Computed values

At the r²SCAN level, ordered Ta₀.₂₅Nb₀.₇₅N [P2₁/m, monoclinic] shows a formation energy of -1.17 eV/atom.

At the GGA-PBEsol level, La2Tm3Ru2 [C2/c] shows a formation energy of -0.32 eV/atom.

According to r2SCAN+rVV10, L12 Pt3Ag [Pm-3m] has a formation energy of 0.01 eV/atom.

According to r²SCAN, Sc₃ZrSb₂ [P4̄m2, tetragonal] has a formation energy of -0.86 eV/atom.

According to r2SCAN+U, NiSnF₄ [P1̄, triclinic] has a formation energy of -2.34 eV/atom.

According to r²SCAN, Ag₇Ga [Fm3̄m, cubic] has a formation energy of 0.00 eV/atom.

At the r²SCAN level, HfMoNb2Ge2 [I4mm] shows a formation energy of -0.37 eV/atom.

According to r²SCAN, NpTa₄O₁₂ [I4/mmm, tetragonal] has a formation energy of -3.15 eV/atom.

At the r²SCAN level, HfPd₂Ag [I4/mmm, tetragonal] shows a formation energy of -0.59 eV/atom.

According to r²SCAN, Mg₄NiCu₂ [R3̄m, rhombohedral] has a formation energy of -0.03 eV/atom.

According to r²SCAN, Hg₂Tl₆Sb [P6̄2m, hexagonal] has a formation energy of -0.02 eV/atom.

According to r2SCAN+rVV10, RbAcTiSe₄ [P2₁/m, monoclinic] has a formation energy of -1.76 eV/atom.